Simulation summary

Formula; Symmetry; Functional; Remark; Result
Rb4LiCd3F12; Im-3m; r²SCAN; -; net moment per formula unit 1.0 μB
tetragonal BrCl5Rb2Ru; I4mm, no. 107; r²SCAN+rVV10; -; total magnetic moment 0.00 μB per formula unit
monoclinic Br3LiPu; P2_1/m, no. 11; r²SCAN+U; -; magnetic moment per formula unit 6.0 μB
monoclinic BaS2Sn; Cc, no. 9; r²SCAN+rVV10; -; magnetic moment per formula unit 0.00 μB
orthorhombic CdO7Sb2Sr; Imma, no. 74; HSE; -; magnetic moment per formula unit 0.00 μB
B2 zirconium cobalt; -; vdW-DF-cx; -; magnetic moment 0.00 μB/formula unit
monoclinic Ca3CoO6; C2/m, no. 12; HSE; another spin order may be lower; total spin moment 3.0 μB/formula unit
tetragonal CuInS4Si; I-4, no. 82; r²SCAN; -; net moment per formula unit 0.00 μB
tetragonal Co2Li3P3Sr; P4mm, no. 99; r²SCAN; the magnetic order is undecided; magnetic moment 1.28 μB/formula unit
V2WMoTe8; P-6m2; r²SCAN; another spin order may be lower; magnetic moment 1.98 μB per formula unit
monoclinic potassium hypophosphite; C2/c, no. 15; r²SCAN+rVV10; -; magnetic moment 0.00 μB per formula unit
orthorhombic Te3Th2; Pnma, no. 62; r²SCAN+rVV10; -; magnetic moment 0.00 μB/formula unit
hexagonal InMo3O9; P6mm, no. 183; PBEsol+SOC; another spin order may be lower; total spin moment per formula unit 0.75 μB
Zr6AuIn; F4132; r²SCAN; -; net moment 0.00 μB/formula unit
hexagonal HgSn7; P6/mmm, no. 191; r²SCAN; -; net moment per formula unit 0.00 μB
hexagonal lanthanum fluoride selenide; P6_3/mmc, no. 194; HSE; -; net magnetic moment 0.00 μB/formula unit
ZrPd3; I4/mmm; r²SCAN; -; total magnetic moment 0.00 μB/formula unit
cubic Mn3NZr3; Fd-3m, no. 227; r²SCAN; -; magnetic moment 0.09 μB/formula unit
trigonal AlCo6Fe5; P-3m1, no. 164; r²SCAN; -; net magnetic moment 24.81 μB per formula unit
tetragonal Bi4CrSbTi10; I422, no. 97; r²SCAN; -; total spin moment 0.00 μB per formula unit
monoclinic Co4Fe4NiRu; Pm, no. 6; PBEsol+SOC; "doubtful; another spin order may be lower"; magnetic moment 18.43 μB/formula unit
monoclinic EuGeK2Se5; P2_1/c, no. 14; r²SCAN+D3; -; net magnetic moment 7.00 μB per formula unit
tetragonal Cd3HgTe4; I-42m, no. 121; r²SCAN; -; magnetic moment 0.00 μB per formula unit
tetragonal Ca4Cd3Pd2Pr; P4/mmm, no. 123; r²SCAN; "4f moments left out; the magnetic order is undecided"; magnetic moment per formula unit 0.32 μB